Simulation summary

## tetragonal TbB₄ (P4/mbm)
GGA-PBE results
unit-cell volume (20 atoms): 204.2 Å³

## W3CrMo2N6 (R3)
PET-OMat-S (machine-learned potential) results
volume of the unit cell (hexagonal axes, 36 atoms): 354.2 Å³

## monoclinic Cu₃AsSeS₃ (Cm)
r2SCAN meta-GGA results
unit cell volume (Z = 2): 302.4 Å³

## tetragonal Sc₂CN (P4/mmm)
r2SCAN meta-GGA results
volume of the unit cell: 48.27 Å³
number of atoms in the cell: 4

## AgCuAlInS4 (I-4)
r2SCAN meta-GGA results
volume of the conventional unit cell: 337.9 Å³
number of atoms in the cell: 16
volume per atom: 21.12 Å³

## orthorhombic AgNiCoO₄ (Pnma)
r2SCAN meta-GGA results
volume of the conventional unit cell (Z = 4): 281.4 Å³

## rhombohedral ZnGeIn₄O₈ (R3m)
DFT-LDA results
unit cell volume (hexagonal axes): 543.0 Å³
number of atoms in the cell: 42

## monoclinic ZnTiN₂ (Cc)
r2SCAN+rVV10 results
unit cell volume: 380.8 Å³
number of formula units Z: 8

## A15 Nb₃Pb (Pm3̄n)
HSE06 hybrid DFT results
volume of the conventional unit cell: 151.2 Å³
number of atoms in the cell: 8

## trigonal Mo₃S₂Te₄ (P3m1)
rev-vdW-DF2 results
unit cell volume (9 atoms): 210.6 Å³
volume per atom: 23.40 Å³

## Hf3VAlSi3 (Pm)
GGA-PBEsol results
volume of the conventional unit cell: 130.0 Å³
number of atoms in the cell: 8

## rhombohedral Rh₂Mo₃O₁₂ (R3̄)
r2SCAN meta-GGA results
unit cell volume (hexagonal axes, 102 atoms): 1715 Å³